At the r2SCAN level, FeSr2BaO5 [Immm] (spins antiparallel between neighbouring (001) planes) shows a density of states within about 0.4 eV of the Fermi level of 0.275 states/eV per atom, a largest spin moment on one atom of 2.560 μB and an energy relative to the ferromagnetic start of 2.73 meV per Fe atom.
According to r2SCAN, InCuNiNb [F-43m] has a unscreened plasma energy of free electrons of 4.11 eV, a lowest plasmon of 14.13 eV, a sunlight absorbed by an opaque piece of 49 %, a daylight through a 10 nm film of 21 % and a mean interband ε2 from 800 to 2500 nm of 21.
According to vdW-DF-C09, Ag2KRbSe2 [P4mm] has a volume of 25.8 Å³ per atom.
According to HSE06, Eu2TeF2 [I4/mmm] has a calculated band gap of 2.21 eV.
At the r2SCAN+rVV10 level, Rb2PuBr4 [C2/m] shows a formation energy of -1.90 eV per atom.
According to SevenNet-l3i5+D3(BJ) (machine-learned potential), Mg3ZnS3Se [R3m] (ε_biax = +1% in the (11-20) plane) has an energy relative to the unstrained cell of 1.328 meV/atom and a mean in-plane stress, positive in tension of 0.954 GPa.
At the r2SCAN level, CuIrHf [Cmcm] shows an interband ε2 (3 eV) of 14 and an interband ε2 (5 eV) of 9.3.
At the r2SCAN+rVV10 level, Ga2TaNb2S6 [R32] shows a states at Fermi level with spin-orbit coupling of 0.25 per eV per atom.
According to r2SCAN, CdZn2S3 [Cc] (remark: signs depend on the cell's orientation) has an electrons' part of the Pockels coefficient (r33) of -1.77 pm/V, an electrons' part of the Pockels coefficient (r21) of -1.29 pm/V, an electrons' part of the Pockels coefficient (r11) of 1.31 pm/V, an electrons' part of the Pockels coefficient (r62) of -1.30 pm/V, an electrons' part of the Pockels coefficient (r23) of 0.92 pm/V and an electrons' part of the Pockels coefficient (r13) of 0.91 pm/V.
According to MACE-MPA-0 (machine-learned potential), Al4CoGd2Ge2 [I4/mmm] has a volume of 18.9 Å³ per atom.
At the r2SCAN level, LaZn2NbN4 [I-42m] shows a magnetic moment of 0.00 μB per atom.
At the MACE-MPA-0 (machine-learned potential) level, FeNaSe2 [I-4m2] (remark: not the ground state) shows a lowest optical phonon at the zone centre (negative if imaginary) of 70.38 cm⁻¹.
According to PBEsol, SrAg2Se2 [I4/mmm] (remark: doubtful) has a mean electronic relative permittivity of 11.37 and a long-wavelength refractive index (mean over directions) of 3.372.
According to r2SCAN, La2YRu [Cmcm] has a plasma frequency of 2.83 eV, a rms Fermi velocity of 3.65 ×10⁵ m/s, a resistivity times mean free path of 23.8 ×10⁻¹⁶ Ω m², a lowest plasma frequency of 1.88 eV, a highest plasma frequency of 3.62 eV and a resistivity times mean free path along best axis of 15.5 ×10⁻¹⁶ Ω m².
At the the study of adsorption in HSE06+D4 (starting from r2SCAN+rVV10's structures) level, a (110)-oriented surface of ZnCdSe2 [I-42d] shows an adsorption energy of O by HSE06+D4 of 2.45 eV, an adsorption energy of S by HSE06+D4 of 0.74 eV and an adsorption energy of O less that of S by HSE06+D4 of 1.72 eV.
According to r2SCAN, Ca3Rh2H [C2/c] has an interband ε2 (3 eV) of 12 and an interband ε2 (5 eV) of 4.5.